DFT (r2SCAN) gives trigonal AgO6PtPu (space group P-31c, no. 163) a hole mass (in the ab plane) of 2.1 m_e and a hole mass (along c) of 1.2 m_e.

r2SCAN+rVV10 with HSE06 band edges predicts that a substitutional vanadium impurity at the Ge site in orthorhombic germanium diselenide (space group Fdd2, no. 43) (16b position, fractional coordinates 0.12, 0.14, -0.02, optimal growth conditions for forming the defect) has a formation energy with Fermi level at valence band top (charge +1) of 0.43 eV, a formation energy with Fermi level at valence band top (charge 0) of 0.99 eV and a formation energy with Fermi level at valence band top (charge -1) of 2.59 eV.

hybrid DFT (HSE06) gives KPb2CrBr8 (space group P2/m) a sizes of the largest moments within atomic spheres (Cr) of 2.94 μB.

DFT (r2SCAN) gives Li2ZnSnTe4 (space group I-42m) a lattice thermal conductivity in its best direction at 300 K by the Boltzmann equation in r2SCAN of 8.01 W/(m K).